[LDA] cubic V6IrNi (Pm-3): conventional cell volume (8 atoms) = 99.57 Å³, volume per atom = 12.45 Å³
[PET-MAD-S 1.6 (machine-learned potential)] tetragonal ordered Al0.5Ga0.5BAs2 (P-42m): conventional cell volume (8 atoms) = 144.4 Å³
[BEEF-vdW] monoclinic Gd2O3 (P2_1/m): conventional cell volume = 602.4 Å³, number of atoms in the cell = 40
[r²SCAN+rVV10] cubic Co7Cu (Fm-3m): conventional cell volume (Z = 4) = 344.8 Å³, volume per atom = 10.78 Å³
[PET-MAD-S 1.6+D3(BJ) (machine-learned potential)] rhombohedral In6AlAs7 (R3m): conventional cell volume (hexagonal axes) = 1141 Å³, number of atoms in the cell = 42
[r²SCAN+rVV10] orthorhombic Y3GaC3 (Pmma): conventional cell volume = 246.1 Å³, number of formula units Z = 2
[PBE0] tetragonal Rb2CsNbO4 (I-42m): conventional cell volume = 404.4 Å³, number of atoms in the cell = 16
[BLYP] Pt2Si (I4/mmm): conventional cell volume = 99.84 Å³, number of formula units Z = 2
[PBEsol] monoclinic CsGaTe2 (C2): conventional cell volume (Z = 4) = 729.6 Å³
[PBE] hexagonal Sb2InP3 (P-6m2): conventional cell volume (Z = 1) = 162.0 Å³, volume per atom = 27.00 Å³
[PBEsol] tetragonal Zr2BiO2 (I4/mmm): conventional cell volume (Z = 2) = 159.2 Å³
[MACE-MPA-0 (machine-learned potential)] orthorhombic Nb5V3Pd (Imm2): conventional cell volume (Z = 2) = 292.9 Å³, volume per atom = 16.27 Å³
[HSE06] Ti8CN (Fm-3m): conventional cell volume = 581.7 Å³, number of formula units Z = 4
[r²SCAN] tetragonal Cs4GaBr5 (I4): conventional cell volume (20 atoms) = 910.1 Å³
[r²SCAN+rVV10] Ir(SH)S (R3m): conventional cell volume (hexagonal axes, 12 atoms) = 196.0 Å³
[r²SCAN] rhombohedral AcAlH6 (R-3m): conventional cell volume (hexagonal axes, Z = 3) = 253.7 Å³, volume per atom = 10.57 Å³
[r²SCAN] alpha-Li3BO3: conventional cell volume (28 atoms) = 240.5 Å³
[r²SCAN] rhombohedral NiHgF6 (R-3): conventional cell volume (hexagonal axes, Z = 3) = 301.9 Å³
[r²SCAN] monoclinic Cu3Mn3Ta2O12 (Cm): conventional cell volume (40 atoms) = 418.0 Å³
[HSEsol] monoclinic KYSnS4 (P2_1): conventional cell volume (Z = 2) = 373.2 Å³, volume per atom = 26.66 Å³
[PBE] tetragonal ZrSi2N4 (I-42d): conventional cell volume (Z = 4) = 299.9 Å³, volume per atom = 10.71 Å³
[r²SCAN] monoclinic Hg2ZnSeTe2 (Cm): conventional cell volume (12 atoms) = 372.2 Å³
[PBEsol] FeB-type TiSi (Pnma): conventional cell volume = 116.0 Å³, number of formula units Z = 4, volume per atom = 14.50 Å³
[r²SCAN] tetragonal MgHfIrPt (I-4m2): conventional cell volume (Z = 2) = 131.0 Å³, volume per atom = 16.37 Å³